{"formula": "TaIrP", "sg": "Pnma", "xc": "PET-MAD-S 1.6 (machine-learned potential)", "unit-cell volume [Å³]": 171.6, "number of atoms in the cell": 12}
{"formula": "NaNbO3", "sg": "R3c", "xc": "PBE", "unit-cell volume (hexagonal axes, Z = 6) [Å³]": 370.0, "volume per atom [Å³]": 12.33}
{"formula": "Rh2CuAl4", "sg": "R-3m", "xc": "PBEsol", "unit-cell volume (hexagonal axes, 21 atoms) [Å³]": 301.3, "volume per atom [Å³]": 14.35}
{"formula": "C15 CaAl2", "xc": "PBEsol", "unit-cell volume (24 atoms) [Å³]": 498.9}
{"formula": "Al6BP7", "sg": "R3m", "xc": "PET-OMat-S (machine-learned potential)", "unit-cell volume (hexagonal axes, Z = 3) [Å³]": 823.6, "volume per atom [Å³]": 19.61}
{"formula": "C3H6KO7P", "sg": "P212121", "xc": "r2SCAN+rVV10", "unit-cell volume (72 atoms) [Å³]": 766.1}
{"formula": "LiV4TlC42S8", "sg": "P1", "xc": "r2SCAN", "unit-cell volume [Å³]": 713.4, "number of formula units Z": 1}
{"formula": "CoNi2Cu2", "sg": "P-3m1", "xc": "EAM (force field)", "unit-cell volume (Z = 1) [Å³]": 56.97, "volume per atom [Å³]": 11.39}
{"formula": "MnRhCoAl", "sg": "F-43m", "xc": "LDA", "unit-cell volume [Å³]": 190.4, "number of atoms in the cell": 16, "volume per atom [Å³]": 11.90}
{"formula": "Rb3SbF6", "sg": "R3", "xc": "PBEsol", "unit-cell volume (hexagonal axes) [Å³]": 620.3, "number of atoms in the cell": 30}
{"formula": "V6MoRh", "sg": "Cmmm", "xc": "LDA", "unit-cell volume (Z = 2) [Å³]": 206.0, "volume per atom [Å³]": 12.87}
{"formula": "ilmenite-type LiAsO3", "xc": "SevenNet-l3i5 (machine-learned potential)", "unit-cell volume (hexagonal axes) [Å³]": 300.2, "number of formula units Z": 6, "volume per atom [Å³]": 10.01}
{"formula": "NbF4", "sg": "I4/mmm", "xc": "rVV10", "unit-cell volume [Å³]": 134.1, "number of atoms in the cell": 10}
{"formula": "HfSi5N8", "sg": "Pm", "xc": "PBEsol", "unit-cell volume (14 atoms) [Å³]": 159.9}
{"formula": "HfZr3N4", "sg": "P4/mmm", "xc": "WC", "unit-cell volume [Å³]": 94.43, "number of formula units Z": 1, "volume per atom [Å³]": 11.80}
{"formula": "Mg3PoS2", "sg": "Cmc21", "xc": "r2SCAN", "unit-cell volume [Å³]": 637.7, "number of formula units Z": 4}
{"formula": "CsMg4PAs2", "sg": "P4/mmm", "xc": "AM05", "unit-cell volume (Z = 1) [Å³]": 210.9}
{"formula": "ordered SnSSe0.5Te0.5", "sg": "P3m1", "xc": "PBE+D3(BJ)", "unit-cell volume (6 atoms) [Å³]": 147.4}
{"formula": "BiS2", "sg": "C2/m", "xc": "rev-vdW-DF2", "unit-cell volume (12 atoms) [Å³]": 318.8, "volume per atom [Å³]": 26.57}
{"formula": "LiHfNiAl", "sg": "F-43m", "xc": "r2SCAN", "unit-cell volume (Z = 4) [Å³]": 224.8}
{"formula": "Sc2In2GaN5", "sg": "Cm", "xc": "r2SCAN", "unit-cell volume [Å³]": 230.3, "number of formula units Z": 2}
{"formula": "CuScSnSe4", "sg": "Imma", "xc": "PET-OMat-S (machine-learned potential)", "unit-cell volume [Å³]": 680.2, "number of atoms in the cell": 28}
{"formula": "WO3", "sg": "I23", "xc": "r2SCAN+rVV10", "unit-cell volume (32 atoms) [Å³]": 414.4}
{"formula": "Hf2Ir", "sg": "I4/mcm", "xc": "r2SCAN", "unit-cell volume [Å³]": 238.1, "number of atoms in the cell": 12}